| Compound | Space group | Functional | Result |
|---|---|---|---|
| LaLi2NaP2 | P-3m1, trigonal | PET-MAD-S 1.6+D3(BJ) (machine-learned potential) | volume of the unit cell 111.1 Å³; number of formula units Z 1; volume per atom 18.52 Å³ |
| InHgCuTe3 | P1, triclinic | r²SCAN | volume of the unit cell 191.8 Å³; number of atoms in the cell 6 |
| BeS | P4/nmm, tetragonal | PET-MAD-S 1.6+D3(BJ) (machine-learned potential) | volume of the unit cell 63.99 Å³; number of atoms in the cell 4; volume per atom 16.00 Å³ |
| SrPbGe2O6 | P4/mmm | SevenNet-0 (machine-learned potential) | volume of the unit cell 116.6 Å³; number of formula units Z 1 |
| W3N2 | R-3m, rhombohedral | GGA-PBEsol | volume of the unit cell (hexagonal axes) 167.9 Å³; number of atoms in the cell 15 |
| Na3Nb3O6(BO3)2 | P-62m | r²SCAN | volume of the unit cell 253.4 Å³; number of atoms in the cell 20; volume per atom 12.67 Å³ |
| BiNb3 | Pm-3n, cubic | r2SCAN+rVV10 | volume of the unit cell (Z = 2) 152.2 Å³ |
| CoCaC | P21/c, monoclinic | r²SCAN | volume of the unit cell 171.7 Å³; number of formula units Z 4 |